First-principles data

The (10-1) surface of triclinic Na6Be8O11 in P-1, no. 2 was studied in DFT-r2SCAN, where its surface energy γ equals 0.6 J m⁻².

The (110) surface of orthorhombic CsIn3Br6 in Pnnm, no. 58 was studied in r2SCAN+rVV10, where its surface energy γ equals 0.2 J m⁻².

Within DFT-PBEsol, the (100) surface of monoclinic Ti4Mo3 in C2/m, no. 12 (9.5 Å thick) is found to have a surface energy γ of 2.7 J m⁻².

The (101) surface of orthorhombic KTlS in Pnma, no. 62 was studied in DFT-PBEsol, where its surface energy γ equals 0.2 J m⁻².

Within r2SCAN+rVV10, the (12-31) surface of hexagonal Ba3HfSnSe4S3 in P63, no. 173 is found to have a surface energy γ of 0.6 J m⁻².

Within DFT-PBEsol, the (103) surface of Ni2Pd3 in P4/nmm is found to have a surface energy γ of 2.0 J m⁻².

Within DFT-r2SCAN, the (112) surface of tetragonal Sn2Nb2O7 in I-42d, no. 122 (remark: perhaps lowered by a distortion) is found to have a surface energy γ of 0.4 J m⁻².

Within DFT-r2SCAN, the (10-14) surface of rhombohedral Pt3B2 in R-3c, no. 167 is found to have a surface energy γ of 1.5 J m⁻².